When P-4m2 Ga2AsP(001) [zincblende (100)] on F-43m GaP(100), fit 2 is calculated with r²SCAN+rVV10, the shortest distance across is 2.35 Å and the interface dipole is -0.18 eV.
We ran r²SCAN+rVV10 on P-43m Cu3VS4(110) on Pnma YCrO3(100) and found that its shortest distance across is 1.86 Å.